Within PBEsol, harmonic, at constant volume, In4Sb3Te (P-43m) is found to have a harmonic heat capacity at 298 K by PBEsol of 194.4 J/(mol K).
Within DFT (PBEsol), wurtzite ZnS (from an initial WZ structure) is found to have an entropy at 298.15 K of 58.94 J/(mol K). As measured, ZnS (F-43m) has a standard entropy of 57.7 J/(mol K) (298 K, more stable of two crystalline forms).
Within r²SCAN+rVV10, harmonic, KCuTe (P63/mmc) (element: Cu) is found to have a ratio of the lowest phonon gap's upper edge to its lower (1 if there is no gap) by r2SCAN of 1, a zero-point energy by r2SCAN of 21.4 meV per atom, a vibrational entropy at 298 K by r2SCAN of 126.6 J/(mol K), a mean frequency of Cu's vibrations by r2SCAN of 124 cm⁻¹, a mean force constant of Cu by r2SCAN with dispersion forces of 67 N/m and a root-mean-square displacement of Cu along one axis at 0 K by r2SCAN of 0.0512 Å.
Within r²SCAN, harmonic, YNiH4 (Cmcm) (element: Ni) is found to have a ratio of the lowest phonon gap's upper edge to its lower (1 if there is no gap) by r2SCAN of 1.75, a zero-point energy by r2SCAN of 136.7 meV per atom, a vibrational entropy at 298 K by r2SCAN of 78.0 J/(mol K), a mean frequency of Ni's vibrations by r2SCAN of 173 cm⁻¹, a mean force constant of Ni by r2SCAN of 163 N/m and a root-mean-square displacement of Ni along one axis at 0 K by r2SCAN of 0.0453 Å.
Within r²SCAN+rVV10, harmonic, RbOH·2H2O (P4mm) is found to have a ratio of the lowest phonon gap's upper edge to its lower (1 if there is no gap) by r2SCAN of 1.16, a zero-point energy by r2SCAN of 194.9 meV per atom and a vibrational entropy at 298 K by r2SCAN of 148.5 J/(mol K).
PrPdSb2 (P4/nmm) was studied in r²SCAN+rVV10, harmonic, where its vibrational entropy at 298 K by r2SCAN equals 176.8 J/(mol K), its lowest phonon among the waves that double the cell (negative if imaginary) by r2SCAN equals 27 cm⁻¹, its highest phonon at Γ without the LO shift by r2SCAN equals 175 cm⁻¹, its mean phonon frequency by r2SCAN equals 105 cm⁻¹, its zero-point energy by r2SCAN equals 19.6 meV per atom and its ratio of the lowest phonon gap's upper edge to its lower (1 if there is no gap) by r2SCAN equals 1.
Within DFT (PBEsol), rutile GeO2 (P42/mnm) (at 8 GPa) is found to have an entropy at 298.15 K of 41.07 J/(mol K). In the lab, GeO2 (tetragonal, P42/mnm) at ambient pressure shows a standard entropy of 9.5 cal/(mol K) (298 K).
wurtzite InN (P63mc) (under 6 GPa pressure) was studied in PET-OMAD-S (machine-learned potential), where its entropy at 298.15 K equals 45.76 J/(mol K). As measured, InN (P63mc) at ambient pressure has a standard entropy of 10.4 cal/(mol K) (298.15 K).
Within PET-OMAD-S (machine-learned potential), chalcopyrite CuAlTe2 is found to have a lowest optical phonon at the zone centre (negative if imaginary) of 48.55 cm⁻¹, a mean linear thermal expansion coefficient at 300 K of 6.844 10⁻⁶/K, a mean Grüneisen parameter at 300 K of 0.800, a heat capacity at constant pressure at 300 K of 94.28 J/(mol K) and an entropy at 298.15 K of 153.96 J/(mol K). In experiments on it, the linear thermal expansion coefficient is 9.13 10⁻⁶/K (chalcopyrite, powder, 298 K, average over directions, (2a+c)/3, X-ray diffraction).
Within self-consistent phonons (a learned potential corrected by r²SCAN+rVV10, on DFT's structure as the potential relaxed it when warm), Pr3CBr5 (P-1) is found to have a temperature from which it is stable by SCPH in a potential corrected to r2SCAN of 0.0 K, a static frequency of the softest mode that doubles the cell at 300 K by SCPH in a potential corrected to r2SCAN of 20 cm⁻¹, a static frequency of the lowest optical mode at Γ at 300 K by SCPH in a potential corrected to r2SCAN of 41 cm⁻¹, a lowest static frequency in the superlattice at 300 K by SCPH in a potential corrected to r2SCAN of 20 cm⁻¹, a vibrational entropy at 300 K by SCPH in a potential corrected to r2SCAN of 362.7 J/(mol K) and a vibrational free energy at 300 K by SCPH in a potential corrected to r2SCAN of -40.5 meV per atom.
Within DFT (PBEsol), YRh3C (Pm-3m) (remark: doubtful: differences from other cells or methods may come from unequal k-meshes, smearings or other settings) is found to have a mean linear thermal expansion coefficient at 300 K of 7.830 10⁻⁶/K, a mean Grüneisen parameter at 300 K of 1.983, a heat capacity at constant pressure at 300 K of 112.40 J/(mol K) and an entropy at 298.15 K of 148.90 J/(mol K).
rock-salt YAs was studied in DFT (PBEsol), where its mean linear thermal expansion coefficient at 300 K equals 10.14 10⁻⁶/K, its mean Grüneisen parameter at 300 K equals 1.514, its heat capacity at constant pressure at 300 K equals 48.34 J/(mol K) and its entropy at 298.15 K equals 67.38 J/(mol K).